First-principles data

Compound; Symmetry; Functional; Result
NaTlS2; R-3m, No. 166; r2SCAN shifted to the HSE06 gap; "long-wavelength refractive index 2.65; clamped-ion dielectric permittivity ε(∞) 7.01; real part of the complex refractive index at 589 nm 3.02; optical birefringence (λ → ∞) 0.134; birefringence Δn at 589 nm 0.192; direct absorption edge (α = 1 μm⁻¹) 2.22 eV"
RbTe3; C2/m, No. 12; r2SCAN+rVV10 shifted to the HSE06 gap; "long-wavelength refractive index 4.30; clamped-ion dielectric permittivity ε(∞) 18.5; optical birefringence (λ → ∞) 0.972; birefringence Δn at 589 nm 3.586; direct absorption edge (α = 1 μm⁻¹) 0.59 eV"
LiAg2VSe4; I-42m, No. 121; r2SCAN+rVV10 shifted to the HSE06 gap; "long-wavelength refractive index 3.10; clamped-ion dielectric permittivity ε(∞) 9.59; real part of the complex refractive index at 589 nm 3.90; optical birefringence (λ → ∞) 0.223; birefringence Δn at 589 nm 0.620; direct absorption edge (α = 1 μm⁻¹) 1.36 eV"
CsPaCl14; P1, No. 1; r2SCAN+rVV10 shifted to the HSE06 gap; "long-wavelength refractive index 2.05; clamped-ion dielectric permittivity ε(∞) 4.21; real part of the complex refractive index at 589 nm 2.22; optical birefringence (λ → ∞) 0.400; birefringence Δn at 589 nm 0.547; direct absorption edge (α = 1 μm⁻¹) 2.65 eV"
AuSbSe2; R-3m, No. 166; r2SCAN+rVV10 shifted to the HSE06 gap; "long-wavelength refractive index 3.48; clamped-ion dielectric permittivity ε(∞) 12.1; real part of the complex refractive index at 589 nm 4.91; optical birefringence (λ → ∞) 0.316; birefringence Δn at 589 nm 0.311; direct absorption edge (α = 1 μm⁻¹) 1.84 eV"
Na2AgRuF8; Cmmm; r2SCAN shifted to the HSE06 gap; "long-wavelength refractive index 2.22; clamped-ion dielectric permittivity ε(∞) 4.91; real part of the complex refractive index at 589 nm 1.54; optical birefringence (λ → ∞) 1.505; birefringence Δn at 589 nm 2.956; direct absorption edge (α = 1 μm⁻¹) 1.39 eV"
BaGaPO; P3m1, No. 156; r2SCAN shifted to the HSE06 gap; "long-wavelength refractive index 2.56; clamped-ion dielectric permittivity ε(∞) 6.53; real part of the complex refractive index at 589 nm 2.84; optical birefringence (λ → ∞) 0.495; birefringence Δn at 589 nm 0.757; direct absorption edge (α = 1 μm⁻¹) 2.46 eV"
Tl2NbSCl5; I4mm, No. 107; r2SCAN+rVV10 shifted to the HSE06 gap; "long-wavelength refractive index 2.24; clamped-ion dielectric permittivity ε(∞) 5.02; real part of the complex refractive index at 589 nm 2.37; optical birefringence (λ → ∞) 0.126; birefringence Δn at 589 nm 0.178; direct absorption edge (α = 1 μm⁻¹) 3.26 eV"
Sr8Bi5Cl; I-4, No. 82; r2SCAN+rVV10 shifted to the HSE06 gap; "long-wavelength refractive index 3.08; clamped-ion dielectric permittivity ε(∞) 9.49; real part of the complex refractive index at 589 nm 4.08; optical birefringence (λ → ∞) 0.058; birefringence Δn at 589 nm 0.160; direct absorption edge (α = 1 μm⁻¹) 1.16 eV"
AgBrCl6; P-1, No. 2; r2SCAN+rVV10 shifted to the HSE06 gap; "long-wavelength refractive index 2.74; clamped-ion dielectric permittivity ε(∞) 7.53; optical birefringence (λ → ∞) 1.703; birefringence Δn at 589 nm 1.185; direct absorption edge (α = 1 μm⁻¹) 1.55 eV"
β-CdP2O6; -; r2SCAN shifted to the HSE06 gap; "long-wavelength refractive index 1.63; clamped-ion dielectric permittivity ε(∞) 2.65; real part of the complex refractive index at 589 nm 1.64; optical birefringence (λ → ∞) 0.017; birefringence Δn at 589 nm 0.018; reciprocal dispersive power 70"
BiGaSnO5; C2/c, No. 15; r2SCAN shifted to the HSE06 gap; "long-wavelength refractive index 2.13; clamped-ion dielectric permittivity ε(∞) 4.52; real part of the complex refractive index at 589 nm 2.20; optical birefringence (λ → ∞) 0.075; birefringence Δn at 589 nm 0.071; reciprocal dispersive power 20"
Tl3I2Br; Immm, No. 71; r2SCAN+rVV10 shifted to the HSE06 gap; "long-wavelength refractive index 2.34; clamped-ion dielectric permittivity ε(∞) 5.47; real part of the complex refractive index at 589 nm 2.52; optical birefringence (λ → ∞) 0.004; birefringence Δn at 589 nm 0.006; direct absorption edge (α = 1 μm⁻¹) 2.66 eV"
CoGaTeO6; P4_2nm, No. 102; r2SCAN+U shifted to the HSE06 gap; "long-wavelength refractive index 2.13; clamped-ion dielectric permittivity ε(∞) 4.56; real part of the complex refractive index at 589 nm 2.20; optical birefringence (λ → ∞) 0.149; birefringence Δn at 589 nm 0.159; reciprocal dispersive power 23"
Cs2NaAlCl6; Fm-3m; r2SCAN+rVV10 shifted to the HSE06 gap; "long-wavelength refractive index 1.71; clamped-ion dielectric permittivity ε(∞) 2.92; real part of the complex refractive index at 589 nm 1.73; reciprocal dispersive power 51; direct absorption edge (α = 1 μm⁻¹) 5.96 eV; computed absorption onset energy minus bandgap 0.38 eV"
Np(IO3)4; P4_2/n, No. 86; r2SCAN+rVV10 shifted to the HSE06 gap; "long-wavelength refractive index 2.01; clamped-ion dielectric permittivity ε(∞) 4.04; real part of the complex refractive index at 589 nm 2.05; optical birefringence (λ → ∞) 0.078; birefringence Δn at 589 nm 0.086; reciprocal dispersive power 34"
Hf2CoRhSb2; Pm, No. 6; r2SCAN shifted to the HSE06 gap; "long-wavelength refractive index 3.89; clamped-ion dielectric permittivity ε(∞) 15.1; real part of the complex refractive index at 589 nm 5.13; optical birefringence (λ → ∞) 0.015; birefringence Δn at 589 nm 0.103; direct absorption edge (α = 1 μm⁻¹) 2.00 eV"
Na4Zr2TiO4(CO3)4; C2/c, No. 15; r2SCAN shifted to the HSE06 gap; "long-wavelength refractive index 1.78; clamped-ion dielectric permittivity ε(∞) 3.18; real part of the complex refractive index at 589 nm 1.81; optical birefringence (λ → ∞) 0.098; birefringence Δn at 589 nm 0.102; reciprocal dispersive power 38"
Ga2SeS2; Cc; r2SCAN shifted to the HSE06 gap; "long-wavelength refractive index 2.40; clamped-ion dielectric permittivity ε(∞) 5.77; real part of the complex refractive index at 589 nm 2.53; optical birefringence (λ → ∞) 0.041; birefringence Δn at 589 nm 0.045; reciprocal dispersive power 14"
LuAc2SbO7; Imma; r2SCAN shifted to the HSE06 gap; "long-wavelength refractive index 1.94; clamped-ion dielectric permittivity ε(∞) 3.77; real part of the complex refractive index at 589 nm 1.97; optical birefringence (λ → ∞) 0.002; birefringence Δn at 589 nm 0.002; reciprocal dispersive power 44"
PbAl2O5; Cmcm, No. 63; r2SCAN shifted to the HSE06 gap; "long-wavelength refractive index 1.96; clamped-ion dielectric permittivity ε(∞) 3.82; real part of the complex refractive index at 589 nm 2.03; optical birefringence (λ → ∞) 0.212; birefringence Δn at 589 nm 0.261; reciprocal dispersive power 17"
Rb2SmYSe4; P2/m; r2SCAN+rVV10 shifted to the HSE06 gap; "long-wavelength refractive index 2.27; clamped-ion dielectric permittivity ε(∞) 5.14; real part of the complex refractive index at 589 nm 2.41; optical birefringence (λ → ∞) 0.109; birefringence Δn at 589 nm 0.152; direct absorption edge (α = 1 μm⁻¹) 3.35 eV"
PdSiF6; R-3; r2SCAN shifted to the HSE06 gap; "long-wavelength refractive index 1.52; clamped-ion dielectric permittivity ε(∞) 2.32; real part of the complex refractive index at 589 nm 1.54; optical birefringence (λ → ∞) 0.006; birefringence Δn at 589 nm 0.007; reciprocal dispersive power 53"
KTl3(SeO3)2; P-3m1, No. 164; r2SCAN shifted to the HSE06 gap; "long-wavelength refractive index 1.98; clamped-ion dielectric permittivity ε(∞) 3.92; real part of the complex refractive index at 589 nm 2.04; optical birefringence (λ → ∞) 0.012; birefringence Δn at 589 nm 0.002; reciprocal dispersive power 22"